| compound | symmetry | functional | result |
|---|---|---|---|
| hexagonal close-packed lutetium | - | B3LYP | unit-cell volume (2 atoms) 61.22 Å³ |
| C3GeSnV3 | Amm2, No. 38 | HISS | unit-cell volume 228.7 Å³; number of formula units Z 2 |
| C49 titanium disilicide | - | GGA-PBEsol | unit-cell volume (12 atoms) 166.9 Å³; volume per atom 13.91 Å³ |
| Y2Hf2Ni3 | R-3m | r²SCAN | unit-cell volume (hexagonal axes, 21 atoms) 421.4 Å³ |
| O5Tl4W | Cc, No. 9 | r²SCAN | unit-cell volume 973.2 Å³; number of atoms in the cell 40 |
| cadmium sulphide | Pmmn, No. 59 | PET-OMat-S (machine-learned potential) | unit-cell volume (Z = 6) 344.1 Å³ |
| Ni2TiZn | Pmmm, No. 47 | GGA-PBE | unit-cell volume 51.76 Å³; number of atoms in the cell 4 |
| Y2C3N6 | C2/m | PET-OMAD-S (machine-learned potential) | unit-cell volume 275.0 Å³; number of formula units Z 2; volume per atom 12.50 Å³ |